DFT results

With HSE06, we obtain for AuC<sub>2</sub>Cs (P4<sub>2</sub>/mmc) a calculated least direct gap of 2.95 eV, a density of 4.76 g/cm³ and an energy above competing phases of 309 meV/atom.
With HSE06, we obtain for LaAuS2 (R-3m) a calculated least direct gap of 3.57 eV.
Calculations on K2Ge3O7 (Cmc21) with r2SCAN+rVV10 yield a calculated least direct gap of 3.82 eV.
Calculations on AlTaP2N6 (C2/c) with HSE06 yield a calculated least direct gap of 2.16 eV.
Calculations on AgBaP (P6<sub>3</sub>/mmc) with HSE06 yield a calculated least direct gap of 1.19 eV.
Calculations on F<sub>6</sub>MgRa<sub>2</sub> (I4/mmm) with HSE06 yield a calculated least direct gap of 8.54 eV.
Calculations on CaINZn (P6<sub>3</sub>mc) with r2SCAN yield a calculated least direct gap of 0.56 eV.
With HSE06, we obtain for the barium copper indium selenide BaCuInSe3 (Cmcm) a calculated least direct gap of 0.81 eV.